DFT results

Formula; Symmetry; Functional; Remark; Bulk over shear modulus; Longitudinal sound speed [km/s]; Transverse sound speed [km/s]; Mean sound speed [km/s]; Debye temperature [K]; Minimum lattice thermal conductivity [W/(m K)]
BaCaZnSb2; Cmc21; r2SCAN+rVV10; -; 1.57; 3.83; 2.25; 2.49; 236; 0.47
La₂FeCoSi₂; P4̄m2; r2SCAN meta-GGA; metallic, and in good metals electrons carry most of the heat; 1.40; 3.95; 2.39; 2.64; 289; 0.66
Zn₃Al₄Cr₂O₁₂; C2/m; r2SCAN+U; -; 2.05; 8.37; 4.55; 5.08; 709; 2.1
Ba₃Ag₄As₄; Immm; r2SCAN+rVV10; metallic, and in good metals electrons carry most of the heat; 2.06; 3.77; 2.05; 2.28; 234; 0.52
Ba3Mn2S6; I4/mmm; r2SCAN+rVV10; metallic, and in good metals electrons carry most of the heat; 2.30; 4.50; 2.36; 2.64; 268; 0.60
Zr₂Co₂Cu; Immm; r2SCAN meta-GGA; metallic, and in good metals electrons carry most of the heat; 3.56; 5.05; 2.28; 2.57; 308; 0.86
Sr₂In₂Ga; C2/m; r2SCAN meta-GGA; metallic, and in good metals electrons carry most of the heat; 1.59; 3.61; 2.11; 2.34; 224; 0.45
octalithium plumbate; R3̄; r2SCAN meta-GGA; -; 1.62; 6.18; 3.60; 3.99; 568; 1.7
γ-zirconium monohydride; -; r2SCAN meta-GGA; metallic, and in good metals electrons carry most of the heat; 3.08; 5.42; 2.58; 2.90; 366; 1.1
HfPdIn; P-62m; r2SCAN meta-GGA; metallic, and in good metals electrons carry most of the heat; 2.43; 4.34; 2.24; 2.50; 279; 0.69
Ag₃MnCr₈S₁₆; R3m; r2SCAN meta-GGA; metallic, and in good metals electrons carry most of the heat; 3.57; 5.37; 2.43; 2.73; 307; 0.81
Zn7Ga5; C2/m; r2SCAN meta-GGA; metallic, and in good metals electrons carry most of the heat; 3.97; 3.68; 1.60; 1.81; 214; 0.61